Simulation summary

We ran r2SCAN+rVV10 with HSE06 band edges on monoclinic CuAl(001) deposited on tetragonal SnO(001) (remark: this method failed a lab check: a barrier's change between two metals on one substrate) and found that its Schottky barrier height for electrons is -0.30 eV and its Schottky barrier height for holes is 0.54 eV.
We ran r2SCAN+rVV10 with HSE06 band edges on As on Te's site in InGeTe3 in P-31m (remark: further charges may be stable) and found that its (2+/-) CTL above the VBM is 0.19 eV and its (2+/-) CTL below the CBM is 0.86 eV.
When the potassium gold hydride K2AuH5 in I4mm is calculated with HSE06, the calculated E_g (direct) is 2.60 eV, the calculated E_g^SOC is 2.51 eV and the calculated minimum direct band gap with spin-orbit coupling is 2.61 eV.
We ran r2SCAN+rVV10 on La4Bi2AsS in Imma and found that its calculated E_g^SOC is 0.00 eV.
We ran r2SCAN+rVV10 on the In2SiTe(211) surface in I-42d and found that its surface energy σ is 0.7 J m-2.
We ran r2SCAN on the barium gold indium antimonide Ba2Au4In3Sb in P-4m2 and found that its color coordinate L* is 83, its color coordinate a* is -1, its b* value is 6 and its chroma (C*_ab) is 6.
We ran r2SCAN with HSE06 band edges on a H interstitial (H_i) in Ba3P6O6N8 in P-3 and found that its (+/-) CTL above the VBM is 2.72 eV and its (+/-) CTL below the CBM is 3.31 eV.
We ran r2SCAN on the La-Mg-Co compound La3MgCo8 in R3m and found that its nearest-neighbour Co–Co distance is 2.35 Å, its shortest Mg–Co bond length is 2.92 Å and its shortest La–Co bond length is 2.97 Å.
We ran r2SCAN+rVV10 on Sr4SeS3 in C2/m and found that its calculated density is 3.90 g/cc, its energy above the convex hull of competing phases is 5 meV/atom and its atomization energy per atom is 4.92 eV per atom.
We ran r2SCAN on the zirconium titanium carbide ZrTi4C5 in I4/m and found that its atomic volume is 11 Å³ per atom.
When Tl3Mn2GeCl9 in P-3m1 is calculated with r2SCAN+U+rVV10, the calculated electronic band gap is 3.1 eV.
When the interface of Ga0.3125Al0.6875P with In0.1875Al0.75Ga0.0625As on a (110) AlAs0.4375P0.5625 substrate is calculated with HSE06 with spin–orbit coupling, the ΔE_c (In0.1875Al0.75Ga0.0625As relative to Ga0.3125Al0.6875P) is -0.099 eV, the ΔE_v (Ga0.3125Al0.6875P relative to In0.1875Al0.75Ga0.0625As) is -0.636 eV, the calculated band gap of Ga0.3125Al0.6875P is 2.143 eV and the calculated band gap of In0.1875Al0.75Ga0.0625As is 1.408 eV.
When a Si–C defect pair (SiHf–CO) in monoclinic hafnium oxide in P2_1/c is calculated with HSE06, the binding energy (energy cost of separating the pair) for C_O⁴⁺ + Si_Hf⁰ → (C_O–Si_Hf)⁴⁺ is 2.97 eV, the binding energy (energy cost of separating the pair) for C_O³⁺ + Si_Hf⁰ → (C_O–Si_Hf)³⁺ is 3.04 eV, the binding energy (energy cost of separating the pair) for C_O²⁺ + Si_Hf⁰ → (C_O–Si_Hf)²⁺ is 3.32 eV and the binding energy (energy cost of separating the pair) for C_O²⁻ + Si_Hf⁰ → (C_O–Si_Hf)²⁻ is 1.33 eV.
We ran r2SCAN on cesium-intercalated graphite (CsC8) in P6_222 and found that its visible light transmission (VLT) through a 10 nm film is 94 %, its width of the hyperbolic frequency range is 0.96 eV and its mean interband ε″ (800–2500 nm) is 5.2.
We ran r2SCAN+rVV10 on Tl2CdI2Cl2 in I4/mmm and found that its conduction-band density-of-states effective mass is 0.35 m0, its CB effective density of states at 300 K is 5.1e+18 per cm³, its energy separation between the two lowest conduction bands is 1.81 eV, its m_h* is 1.4 m0, its density of states effective mass of holes is 4.9 m0 and its valence-band effective DOS at 300 K is 2.7e+20 per cm³.
When AuAsO3 in C2/m is calculated with r2SCAN, the shortest As–O bond length is 1.81 Å and the shortest Au–O bond length is 2.08 Å.
We ran RS-DDH on the potassium cadmium tin sulfide K2CdSnS4 in C2 (+0.8% strain applied along the [010] axis) and found that its calculated E_g^dir is 3.584 eV.
We ran r2SCAN on the Ca-Pt-Ag compound Ca2PtAg in P2_1/m and found that its imaginary part of the interband dielectric function at 3 eV is 8.3 and its imaginary part of the interband dielectric function at 5 eV is 3.9.
We ran r2SCAN+U on Ruddlesden-Popper dicalcium manganate in I4_1/acd and found that its conduction-band density-of-states effective mass is 1.6 m0, its CB effective density of states at 300 K is 5.1e+19 per cm³, its ΔE to next CB (same spin) is 0.00 eV, its m_h* is 2.7 m0, its density of states effective mass of holes is 4.4 m0 and its valence-band effective DOS at 300 K is 2.4e+20 per cm³.
We ran r2SCAN on the magnesium beryllium sulfide MgBeS2 in I-42d and found that its rms displacement of Mg along c at 298 K is 0.109 Å, its u_rms of Mg perpendicular to c at 298 K is 0.096 Å, its rms displacement of Be along c at 298 K is 0.098 Å, its u_rms of Be perpendicular to c at 298 K is 0.096 Å, its rms displacement of S along c at 298 K is 0.092 Å and its u_rms of S perpendicular to c at 298 K is 0.085 Å.
When Sc6AuZn3 in P21/m is calculated with r2SCAN, the atomic volume is 20 Å³ per atom.
We ran r2SCAN on a (11-20)-oriented surface of niobium indium sulfide NbInS2 in P-6m2 (thickness t = 6.6 Å) and found that its electron work function is 4.3 eV.
We ran r2SCAN with HSE06 band edges on S on F's site in cubic BaF2 in Fm-3m (in the growth that favours it most) (remark: further charges may be stable) and found that its defect formation energy at the valence band maximum (q = 0) is 2.97 eV and its defect formation energy at the valence band maximum (q = -1) is 7.70 eV.
When Sn-site Pb (PbSn) in gold tin arsenide AuSnAs in P3m1 (site fraction 1/9) is calculated with BEEF-vdW, the density of states within about 0.4 eV of the Fermi energy is 0.523 states/eV per atom.